DFT results

At the the study of a defect in HSE06 (with r2SCAN's lattice and size correction) level, O vacancy in Na2NbSbO6 in R-3 shows a distance of the anion vacancy's deepest level from a band edge, by HSE06 of 1.90 eV and a defect's donor level by HSE06, below the conduction-band bottom of 1.90 eV.
According to DFT (r2SCAN), Y2IrAu in Fm-3m has a permittivity at 633 nm (ε1) of -0.87 and a permittivity at 633 nm (ε2) of 9.6.